First-principles data

formula, space group, system, method, result
Ti₄AgGa₅, No. 123, -, DFT-r2SCAN, field gradient Vzz (Ag) 2.41 ×10²¹ V/m²; field gradient's asymmetry (Ag) 0.00
Ti₂Al, -, "film, in (010) orientation,, ~9 Å thick, outermost Al replaced by Ga", DFT-PBEsol, density of states within about 0.2 eV of the Fermi level 1.144 states/eV per atom; spin polarisation near the Fermi level -0.30 %; largest spin moment on one atom 0.227 μB